| compound | symmetry | system | theory | result | expt. |
|---|---|---|---|---|---|
| rock-salt ScAs | Fm-3m | holes | HSE06 + SOC | maximum power factor divided by relaxation time at 300 K 0.0021 ×10¹⁰ W/(m K² s); maximum power factor divided by relaxation time at 600 K 0.067 ×10¹⁰ W/(m K² s); maximum power factor divided by relaxation time at 900 K 0.34 ×10¹⁰ W/(m K² s) | - |
| 21R-carborundum | R3m, no. 160 | - | r²SCAN | energy above hull (E_hull) 0.0 meV per atom; atomisation energy per atom 6.44 eV atom⁻¹; D_calc 3.22 g/cm3 | SiC (6H, P63mc): density 3.22 g/cm³ (ceramic, commercial pressure-densified, proprietary additives); SiC (phase not stated): cohesive energy 1180 kJ/mol, or 6.115 eV per atom |
| AuRbTe | P63/mmc, no. 194 | (11-20) facet, 7.0 Å slab | r²SCAN | γ_surf 0.21 J m-2 | - |
| GaCu4Sc | F-43m, no. 216 | - | LDA | atomic volume 13.0 Å^3/atom | - |
| TiMn2Co5 | I4/mmm | - | r²SCAN | average imaginary part of the interband relative permittivity (800–2500 nm) 37 | - |
| Ti2In | Cmcm | - | MACE-MPA-0 (machine-learned potential) | formation energy -0.12 eV atom⁻¹ | - |
| LiGaN4H8 | P21, no. 4 | - | r2SCAN+rVV10 and r2SCAN | Fröhlich α (electrons) 1.63; electron-polaron binding energy Eb 95 meV; polaron effective mass m*p (electron) 0.62 m_e; Fröhlich polaron coupling constant for holes 3.93; polaronic binding energy of a hole 236 meV; ⟨ħω_LO⟩ 57 meV | - |
| MoCo3Al2 | P4/mmm | (103) surface, ending in MoCo3Al2 over MoCo3Al2 | r²SCAN | directionally averaged tensile surface stress 1.8 N/m | - |